## SnNbO<sub>4</sub> (Cm), 119Sn nuclear gamma resonance (NGR) spectrum
DFT-r2SCAN results
⟨δ⟩ relative to CaSnO<sub>3</sub> or SnO<sub>2</sub>: 1.95 mm/s

## BaRhPtSn<sub>2</sub> (P4/nmm), 119Sn nuclear gamma resonance (NGR) spectrum
DFT-r2SCAN results
⟨δ⟩ relative to CaSnO<sub>3</sub> or SnO<sub>2</sub>: 1.81 mm/s